Computed values

The (112) facet of Ag₂MgSiS₄ (I4̄, No. 82) (S-terminated, with Ag₂MgSi beneath, from the bulk band edges) was studied in DFT-HSE06, where its surface ionization potential (IP) equals 7.51 eV.